DFT results

At the DFT (r2SCAN) level, cubic Ta3NbC4 (Pm-3m, no. 221) shows a unit cell volume of 89.11 Å³ and a number of formula units Z of 1.

According to DFT-PBEsol, trigonal HfIn4C4 (P-3m1, no. 164) has a conventional cell volume of 278.8 Å³ and a number of formula units Z of 2.

At the DFT (r2SCAN) level, SiC (Pmma) shows a volume of the conventional unit cell of 42.51 Å³ and a number of formula units Z of 2.

According to r²SCANh, rhombohedral GaAlP2 (R3m, no. 160) has a unit cell volume (hexagonal axes) of 488.2 Å³, a number of formula units Z of 6 and a volume per atom of 20.34 Å³.

At the DFT (r2SCAN) level, ScFe6In2Sn4 (P6/mmm) shows a cell volume (Z = 1) of 222.4 Å³.

According to hybrid DFT (HSE06), orthorhombic HfTiNbGa (Cmm2, no. 35) has a conventional cell volume (Z = 2) of 144.4 Å³.

At the MACE-MPA-0 (machine-learned potential) level, WIrNi4 (F-43m) shows a unit cell volume of 288.5 Å³, a number of formula units Z of 4 and a volume per atom of 12.02 Å³.

At the DFT-PBE level, orthorhombic TiAl (titanium aluminide) (Pnma, no. 62) shows a volume of the unit cell of 130.6 Å³ and a number of atoms in the cell of 8.

At the DFT (r2SCAN) level, monoclinic Ca7Mg2N6 (C2/m, no. 12) shows a cell volume V of 486.0 Å³, a number of atoms in the cell of 30 and a volume per atom of 16.20 Å³.

At the r²SCAN+rVV10 level, triclinic C14H15BrO4S (P-1, no. 2) shows a conventional cell volume of 690.9 Å³ and a number of formula units Z of 2.

At the r²SCAN+D4 level, monoclinic In2Ga6Se7S (Cm, no. 8) shows a unit-cell volume of 823.1 Å³ and a number of formula units Z of 2.

At the MACE-MPA-0 (machine-learned potential) level, cubic AuCd3 (Pm-3m, no. 221) shows a cell volume V of 81.65 Å³ and a number of formula units Z of 1.

At the DFT-PBEsol level, rhombohedral NaH (sodium hydride) (R3m, no. 160) shows a cell volume V (hexagonal axes, 12 atoms) of 167.0 Å³.

According to r²SCANh, rock-salt BaO (Fm-3m) has a unit cell volume (Z = 4) of 169.5 Å³.

According to DFT (LDA), tetragonal ZrTiAu (I4mm, no. 107) has a unit cell volume (6 atoms) of 108.1 Å³.

According to DFT (r2SCAN), monoclinic HfSi4Ge2C7 (Cm, no. 8) has a cell volume V (28 atoms) of 322.4 Å³.

At the vdW-DF-cx level, Pr2PbO (P4/nmm) shows a unit cell volume of 201.1 Å³, a number of atoms in the cell of 8 and a volume per atom of 25.14 Å³.

At the PBE+D3(BJ)-ATM+SOC level, trigonal GaAl2P3 (P3m1, no. 156) shows a volume of the unit cell of 121.8 Å³, a number of formula units Z of 1 and a volume per atom of 20.30 Å³.

At the r²SCAN+rVV10 level, SrThAs2 (Fd-3m) shows a volume of the conventional unit cell of 1876 Å³ and a number of formula units Z of 16.

According to HSE06+D3, orthorhombic BaCu2O4 (Fmmm, no. 69) has a unit-cell volume of 422.0 Å³ and a number of formula units Z of 4.

At the DFT (r2SCAN) level, rhombohedral KInBr3 (R3, no. 146) shows a conventional cell volume (hexagonal axes) of 1097 Å³ and a number of formula units Z of 6.

At the r²SCAN+U+rVV10 level, cubic cesium silver iron chloride shows a unit cell volume of 1058 Å³, a number of formula units Z of 4 and a volume per atom of 26.46 Å³.

According to DFT (r2SCAN), orthorhombic OsIr3 (Cmmm, no. 65) has a volume of the conventional unit cell (Z = 2) of 113.2 Å³.

According to DFT-PBEsol, monoclinic SrMg2As2 (C2/m, no. 12) has a cell volume (10 atoms) of 246.2 Å³ and a volume per atom of 24.62 Å³.

According to DFT-PBE, β-lead dioxide has a volume of the conventional unit cell of 88.86 Å³, a number of atoms in the cell of 6 and a volume per atom of 14.81 Å³.

At the SOGGA level, hexagonal NiSn (P6_3/mmc, no. 194) shows a conventional cell volume (4 atoms) of 66.29 Å³.

According to WC, tetragonal CePtGa3 (I-4m2, no. 119) has a unit cell volume of 185.7 Å³ and a number of atoms in the cell of 10.

At the PBE+U level, orthorhombic GdOsB4 (Pbam, no. 55) shows a volume of the conventional unit cell of 250.8 Å³, a number of atoms in the cell of 24 and a volume per atom of 10.45 Å³.

According to MACE-MPA-0 (machine-learned potential), tetragonal TaV2W2Si10 (I4/mmm, no. 139) has a unit cell volume of 403.2 Å³, a number of atoms in the cell of 30 and a volume per atom of 13.44 Å³.

According to hybrid DFT (HSE06), orthorhombic V5Mg (Cmmm, no. 65) has a cell volume (Z = 2) of 168.9 Å³.

At the DFT-PBEsol level, Sr2SnGe2 (P2/m) shows a conventional cell volume of 136.4 Å³ and a number of formula units Z of 1.

According to DFT (r2SCAN), triclinic AcBC2N2 (P-1, no. 2) has a cell volume (Z = 2) of 188.2 Å³.